crystal & symmetry & functional & remark & direct absorption onset at α = 1 μm⁻¹ [eV] & theoretical optical absorption onset relative to Eg [eV] & direct absorption onset at α = 10 μm⁻¹ [eV] & absorption coefficient at 589 nm from direct transitions [per μm] & η_max of an ideal 0.5 μm thick solar cell (direct transitions only) [%] \\
\hline
Rb2TbGaSi4O12 & C2/c & r2SCAN shifted to the HSE06 gap & 4f levels left out & 6.73 & 0.80 & 7.85 & 0.00 & 0.0 \\